PW91 predicts that gamma''-Ni3Nb in I4/mmm has a unit cell volume (Z = 2) of 98.95 Å³ and a volume per atom of 12.37 Å³. r2SCAN+rVV10 gives RhMnBaP2 in I-4m2 a volume of the conventional unit cell of 189.2 Å³ and a number of atoms in the cell of 10. r2SCAN+rVV10 predicts that UK2Cl6 in I4/mmm has a cell volume (36 atoms) of 1153 Å³ and a volume per atom of 32.03 Å³. GGA-PBEsol gives Al4Hf2Y in I4/mmm a conventional cell volume of 276.6 Å³, a number of atoms in the cell of 14 and a volume per atom of 19.76 Å³.